- GeO2, doped with 10^18 cm⁻³ Ga, grown at 1300 °C with anion share 1 and 10^0 bar of hydrogen, annealed at 1300 °C: our DFT code (r2SCAN) (remark: hydrogen from H2 or its compound with the anion, whichever gives it the lower chemical potential; an upper limit) log10 of the compensating charge concentration in cm⁻³ 12
- niobium-doped MoTe2 with a dopant concentration of 10^18.5 cm⁻³, grown at 650 °C and anion share 0.3: VASP (PBEsol) (remark: an upper limit) log10 of the compensating charge concentration in cm⁻³ 12
- Ga-doped GeSi (10% Si, [Ga] = 10^20.1 cm⁻³) grown at 800 °C: our DFT code (r2SCAN) (remark: an upper limit) log10 of the compensating charge concentration in cm⁻³ 12
- 4H-SiC, doped with 10^18.7 cm⁻³ Al, grown at 1500 °C with anion share 1: our DFT code (r2SCAN) (remark: an upper limit) log10 of the compensating charge concentration in cm⁻³ 12